Crystal  Symmetry  Functional  Result
Pd12SiBi3  P4/mmm  r2SCAN  energy above the convex hull 83 meV/atom; cohesive energy per atom 4.04 eV atom⁻¹; D(EF) 0.69 per eV per atom; bare electronic specific heat coefficient γ 26.1 mJ/(mol K²); ρ 12.14 g/cc; ΔHf (incl. SOC) -0.210 eV atom⁻¹
Na8I3Br4  C2/m, monoclinic  r2SCAN+rVV10  energy above the convex hull 75 meV/atom; cohesive energy per atom 2.76 eV atom⁻¹; D(EF) 0.07 per eV per atom; bare electronic specific heat coefficient γ 2.4 mJ/(mol K²); ρ 3.20 g/cc; ΔHf (incl. SOC) -1.466 eV atom⁻¹
Sc3Ni2Ga9  Immm  r2SCAN  energy above the convex hull 29 meV/atom; cohesive energy per atom 3.89 eV atom⁻¹; D(EF) 0.34 per eV per atom; bare electronic specific heat coefficient γ 11.3 mJ/(mol K²); ρ 6.54 g/cc
Zr3Pd2Zn9  Immm, orthorhombic  r2SCAN  energy above the convex hull 32 meV/atom; cohesive energy per atom 3.14 eV atom⁻¹; D(EF) 0.35 per eV per atom; bare electronic specific heat coefficient γ 11.5 mJ/(mol K²); ρ 8.02 g/cc